First-principles data

## LiAgAl2Te4 (I-4, #82)
r²SCAN+rVV10 results
conventional cell volume (16 atoms): 478.1 Å³

## TaNbSi2P2 (P4mm)
PET-MAD-S 1.6 (machine-learned potential) results
unit cell volume: 90.57 Å³
number of formula units Z: 1